Computed values

hybrid DFT (HSE06) gives calcite-type ScBO₃ (carriers: holes) a smallest principal hole effective mass (HSE06) of 2.21 mₑ, a mh* in the heaviest direction (HSE06) of 5.08 mₑ, an assured hole density-of-states effective mass (HSE06) of 4.20 mₑ, a p-type Fermi surface complexity factor calculated with the HSE06 hybrid functional of 7.6, an assured hole complexity factor calculated with the HSE06 hybrid functional of 2.3 and a minimum vertical separation between the two highest valence bands near the VBM (HSE06) of 0.01 eV.